Computed values

1. α-magnesium pyrovanadate [P2$_1$/c, No. 14], Al replacing Mg, Wyckoff 4e, x = 0.15, y = 0.12, z = 0.46: r2SCAN with HSE06 band edges (remark: further charges may be stable) number of unpaired electrons per defect of charge +1 0.00, number of unpaired electrons per defect of charge 0 1
2. MgRh$_2$Ge [P4/mmm, No. 123]: r2SCAN wavelength at the reflectance minimum 610 nm, reflectance R(λ$_{dip}$) 48 %
3. Ag2ScAlTe4 [I-4]: r2SCAN+rVV10 E_above_hull 100 meV/atom, cohesive energy of the solid 3.60 eV/atom, ρ$_{calc}$ 5.20 g cm⁻³, energy of formation including the spin-orbit interaction -0.556 eV/atom
4. hexagonal Hf(0001) deposited on cubic BaMoO$_3$(111): r2SCAN+rVV10 work of interfacial separation 2.98 J/m2, shortest interatomic distance across the interface 2.10 Å, junction contact potential 0.48 eV